Pd$_{3}$InSi$_{4}$ (P$\bar{1}$) was studied in r²SCAN, where its unit-cell volume (64 atoms) equals 1098 Å³.
Within AM05, SrAu3 (R-3m) is found to have a unit-cell volume (hexagonal axes, Z = 3) of 283.7 Å³ and a volume per atom of 23.64 Å³.
B$_{3}$AlNAsP$_{2}$ (Pm) was studied in r2SCANh, where its unit cell volume (Z = 1) equals 97.14 Å³ and its volume per atom equals 12.14 Å³.
Within SCAN+rVV10, ZrAu (P4/mmm) is found to have a cell volume of 38.16 Å³, a number of formula units Z of 1 and a volume per atom of 19.08 Å³.
Ba$_{2}$Zr$_{10}$Sb$_{2}$N$_{5}$ (I$\bar{4}$m2) was studied in r²SCAN, where its unit cell volume equals 776.3 Å³, its number of formula units Z equals 2 and its volume per atom equals 20.43 Å³.
Within MACE-MPA-0 (machine-learned potential), Ca$_{3}$Al$_{3}$Sn$_{2}$TaO$_{14}$ (P321) is found to have a unit cell volume (23 atoms) of 305.9 Å³.
Within r²SCAN, Cs$_{2}$H$_{2}$P$_{2}$O$_{7}$ (C2/c) is found to have a unit cell volume of 828.9 Å³ and a number of atoms in the cell of 52.
Au$_{3}$SnBi$_{2}$ (I4/mmm) was studied in optB88-vdW, where its cell volume equals 316.8 Å³, its number of formula units Z equals 2 and its volume per atom equals 26.40 Å³.
Ho$_{3}$Cr$_{3}$Ga (Cmcm) was studied in GGA-PBE, where its unit cell volume equals 599.8 Å³ and its number of formula units Z equals 4.
Within GGA-PBEsol, YCuAs (P63/mmc) is found to have a unit cell volume (Z = 2) of 110.1 Å³ and a volume per atom of 18.35 Å³.
Within MACE-MPA-0 (machine-learned potential), ScIn$_{2}$AlN$_{4}$ (I$\bar{4}$) is found to have a conventional cell volume of 227.2 Å³ and a number of formula units Z of 2.
Within LDA, MgGa$_{2}$Se$_{2}$STe (P1) is found to have a unit-cell volume of 175.7 Å³, a number of formula units Z of 1 and a volume per atom of 25.10 Å³.